{"formula": "KNaC₂", "sg": "No. 62", "xc": "r2SCAN", "average volume per atom [A^3/atom]": 19.0}
{"formula": "1L-GaSe on a ZrN(100) electrode", "xc": "r2SCAN+rVV10", "remark": "the sheet didn't stay whole", "ideal work of separation (unrelaxed) [J m⁻²]": 1.22, "interfacial separation d_int [Å]": 2.89, "work function Φ of the contact [eV]": 2.20, "vacuum level (VL) shift due to the added sheet [eV]": 1.66}
{"formula": "Rb₂NpBr₂Cl₄", "sg": "No. 139", "xc": "r2SCAN+rVV10", "splitting between the top valence band and the next same-spin band [eV]": 0.00}
{"formula": "ZnZrNb2O8", "sg": "P2", "case": "at 300 K", "xc": "r2SCAN", "median group velocity of heat-carrying phonons along the direction of lowest thermal conductivity [km s⁻¹]": 1.9, "median lifetime of heat-carrying phonons along the direction of lowest thermal conductivity [ps]": 4.3}
{"formula": "Fe₂PtPd", "sg": "No. 123", "xc": "HISS", "remark": "doubtful: it relaxed to a cell whose proportions differ from the given one's by over 8%", "total magnetic moment per atom [μB per atom]": 1.88}
{"formula": "Cd₂ZnSe₂Te", "sg": "No. 119", "xc": "Stillinger-Weber (force field)", "lowest optical-branch frequency at the BZ center (negative for an imaginary mode) [cm^-1]": 69.59}
{"formula": "Li4NbO4", "sg": "I4/m", "xc": "r2SCAN", "mean Li Bader volume [Å3]": 3.0, "mean Nb Bader volume [Å3]": 14.1, "mean O Bader volume [Å3]": 17.3}
{"formula": "Cs₂Rb₂BeP₂", "sg": "No. 166", "xc": "PBEsol", "remark": "doubtful", "⟨ε∞⟩": 4.876, "directionally averaged long-wavelength refractive index": 2.208}
{"formula": "Ca₁₁Fe₂N₁₀", "sg": "No. 8", "case": "at 300 kelvin", "xc": "r2SCAN", "lattice component of thermal conductivity (κl) [W m⁻¹ K⁻¹]": 2.9, "lattice thermal conductivity without isotope scattering [W m⁻¹ K⁻¹]": 2.9, "lattice thermal conductivity κL for 100 nm grains [W m⁻¹ K⁻¹]": 2.2, "lattice thermal diffusivity αL [mm²/s]": 1.5, "heat capacity at constant volume (Cv) [MJ/(m³ K)]": 1.94, "heat-capacity-weighted mean anharmonic linewidth relative to frequency (%)": 2.2}
{"formula": "Sr2SF2", "sg": "I4/mmm", "xc": "HSE06+BSE", "Eb (lowest direct exciton) [eV]": 0.668, "photon energy of the first optically allowed exciton resonance [eV]": 4.072, "refractive index at 589 nm including excitonic effects": 2.070}
{"formula": "Ni₆AgAl", "sg": "No. 123", "xc": "r2SCAN", "reflectance at 450 nm [%]": 60, "reflectance at 550 nm [%]": 65, "reflectance at 633 nm [%]": 67, "reflectance at 650 nm [%]": 67}
{"formula": "La₂YAs₂", "sg": "No. 127", "xc": "r2SCAN+rVV10", "d ln μ/d ln V of the magnetic moment μ": 2.09, "inverse volume compressibility [GPa]": 70.0}
{"formula": "CsSnSb", "sg": "P63mc", "xc": "r2SCAN+rVV10", "E_hull (compound itself excluded from the hull) [meV atom⁻¹]": -10}
{"formula": "film of AlGaAs₂(112) [zincblende (110)] on WS₂(0001)", "xc": "r2SCAN+rVV10", "ideal work of separation (W_sep) [J m⁻²]": 0.246, "shortest interfacial contact distance [Å]": 3.39, "interface dipole [eV]": -0.0327}
{"formula": "Sr2RuRhSi2", "sg": "P-4m2", "xc": "r2SCAN", "mean net atomic charge of Sr from Bader analysis [e]": 1.24, "mean net atomic charge of Ru from Bader analysis [e]": -1.03, "mean net atomic charge of Rh from Bader analysis [e]": -1.11, "mean net atomic charge of Si from Bader analysis [e]": -0.17}
{"formula": "Y2Pt4ZnAl3", "sg": "P-4m2", "xc": "r2SCAN", "DOS at the Fermi level [per eV per atom]": 0.47}
{"formula": "SrZnSi", "sg": "No. 12", "xc": "r2SCAN", "unscreened free-electron (Drude) plasma energy [eV]": 2.12, "smallest principal Drude plasma energy ħω_p [eV]": 1.85, "lowest-energy plasmon [eV]": 12.70, "percentage of solar radiation absorbed by an opaque slab [%]": 50, "visible light transmittance of a 10 nm film [%]": 20, "hyperbolic spectral bandwidth Δ(ħω) [eV]": 0.00}
{"formula": "amorphous Ge₀.₄₈Se₀.₃₂As₀.₂", "xc": "r2SCAN with HSE06's shift", "remark": "a learned potential made the glass; this method failed a lab check: Tauc gap, between like materials", "calculated Tauc gap [eV]": 0.488}
{"formula": "NbCuZn", "sg": "No. 11", "xc": "r2SCAN", "worst-axis resistivity scaling figure of merit ρ0 × λ [×10⁻¹⁶ Ω m²]": 15.5}
{"formula": "Cs₂PbBr₂At₂", "sg": "No. 139", "case": "under 1.5 GPa pressure", "xc": "PBEsol", "remark": "doubtful: two programs disagree under PBEsol", "directionally averaged long-wavelength refractive index": 2.186}
{"formula": "Y2BeO4", "sg": "Fddd", "xc": "HSE06", "calculated electronic band gap [eV]": 5.11}
{"formula": "MgZn₂WN₄", "sg": "No. 121", "case": "at 600 kelvin", "xc": "r2SCAN", "lattice thermal conductivity along the a axis [W m⁻¹ K⁻¹]": 16, "lattice thermal conductivity along [010] [W m⁻¹ K⁻¹]": 16, "c-axis lattice thermal conductivity [W m⁻¹ K⁻¹]": 18}
{"formula": "Ba₅P₄", "sg": "No. 62", "case": "(0 0 1) surface plane, top layer 2 Ba, then 2 Ba and P, from the bulk band edges", "xc": "HSE06", "surface electron affinity χ [eV]": 0.58}
{"formula": "Cu₂InScSe₃S", "sg": "No. 1", "xc": "PBEsol", "lowest optical-branch frequency at the BZ center (negative for an imaginary mode) [cm^-1]": 50.83}